DFT results

Calculations on NiRhTe4 (space group P2_1/c) with r2SCAN meta-GGA yield a volume of the unit cell of 271.9 Å³, a number of formula units Z of 2 and a volume per atom of 22.66 Å³.